First-principles data

r²SCAN run on bismuth aluminum sulfide (BiAl2S4) [P4/nnc], temp. 600 K finished: κ_lat (a axis) = 1.9 W/m·K, κ_lat (b axis) = 1.9 W/m·K, LTC along the c-axis = 4.2 W/m·K